Simulation summary

compound; symmetry; case; method; Ru IS vs. Ru metal [mm/s]; signed quadrupole coupling constant (QCC) of Ru [mm/s]
Zr2CoRu; Fm-3m; 99Ru Mössbauer spectrum; r²SCAN; 0.20; 0.00